Simulation summary

R-3m LiPb(10-11) on C2/c Bi2Se3O10(11-1) was studied in r2SCAN+rVV10 with HSE06 band edges (remark: this method failed a lab check: a barrier's change between two metals on one substrate), where its electron barrier equals 0.135 eV and its hole barrier equals 4.56 eV. ZnTe (110) (F$\bar{4}$3m) covered by ZrRu (100) (Pm$\bar{3}$m) was studied in r2SCAN+rVV10 with HSE06 band edges (remark: this method failed a lab check: a barrier's change between two metals on one substrate), where its electron barrier equals 1.52 eV and its hole barrier equals 0.519 eV. a ScRh contact to CdS (0001) was studied in r2SCAN with HSE06 band edges (remark: this method failed its lab check), where its electron barrier equals -0.12 eV and its hole barrier equals 2.29 eV. Within r2SCAN with HSE06 band edges, a Bi contact to ZnS (110) (remark: this method failed a lab check: a barrier's change between two contacts on one III–V crystal; this method failed a lab check: a barrier's change between two nitrides or other such compounds on Si or Ge) is found to have an electron barrier of 1.31 eV and a hole barrier of 2.05 eV. Measurements on Bi on ZnS find a Schottky barrier for electrons of 1.14 eV (300 K, n-type, highest reported value). a Ti$_5$Si$_3$ contact to N-terminated diamond (111) was studied in r2SCAN with HSE06 band edges (remark: this method failed its lab check), where its electron barrier equals 0.55 eV and its hole barrier equals 4.75 eV. Within r2SCAN+rVV10 with HSE06 band edges, LuTaO$_4$ (010) (P2/c) covered by TmMg (110) (Pm$\bar{3}$m) (remark: this method failed a lab check: a barrier's change between two metals on one substrate; 4f levels left out) is found to have an electron barrier of 0.65 eV and a hole barrier of 5.06 eV. Within r2SCAN+rVV10 with HSE06 band edges, the TaS$_2$/single-layer ZrS$_3$ junction (remark: this method failed a lab check: a barrier's change between two contacts, against spectra) is found to have an electron barrier of 1.35 eV and a hole barrier of 0.672 eV. amorphous Sr0.6Ta0.4O1.6 on monolayer MoS2 was studied in r2SCAN with hybrid band edges (remark: a learned potential made the glass; this method failed its lab check), where its electron barrier equals 3.399 eV and its hole barrier equals 0.674 eV. monolayer antimonene on VTe2 was studied in r2SCAN+rVV10 with HSE06 band edges (remark: this method failed a lab check: a barrier's change between two contacts, against spectra), where its electron barrier equals 1.24 eV and its hole barrier equals 0.231 eV. Within r2SCAN+rVV10 with HSE06 band edges, P4/mmm MnIr(110) on C2/c GdNbO4(010) (remark: this method failed a lab check: a barrier's change between two metals on one substrate; 4f levels left out) is found to have an electron barrier of 0.845 eV and a hole barrier of 4.34 eV. Within r2SCAN+rVV10 with HSE06 band edges, SrIn$_2$O$_4$ (001) (Pnma) covered by LaMg (110) (Pm$\bar{3}$m) (remark: this method failed a lab check: a barrier's change between two metals on one substrate) is found to have an electron barrier of -0.18 eV and a hole barrier of 3.67 eV. Within r2SCAN+rVV10 with HSE06 band edges, Cmcm YGe(010) on Pnma Sb2Se3(101) (remark: this method failed a lab check: a barrier's change between two metals on one substrate) is found to have an electron barrier of 0.75 eV and a hole barrier of 0.59 eV. Within r2SCAN with HSE06 band edges, YZn3 on Si(001) (remark: this method failed its lab check) is found to have an electron barrier of 0.11 eV and a hole barrier of 1.01 eV. Within r2SCAN with HSE06 band edges, a Pd$_2$Ga contact to 3C-SiC (100) (remark: this method failed its lab check) is found to have an electron barrier of 0.79 eV and a hole barrier of 1.43 eV. Within r2SCAN+rVV10 with HSE06 band edges, Hf-terminated SrHfO$_3$ (101) with a Cr (110) overlayer is found to have an electron barrier of 2.25 eV. Pm-3m ScAl3(111) on I4/m CsAgO(101) was studied in r2SCAN+rVV10 with HSE06 band edges (remark: this method failed a lab check: a barrier's change between two metals on one substrate), where its electron barrier equals 0.44 eV and its hole barrier equals 2.30 eV.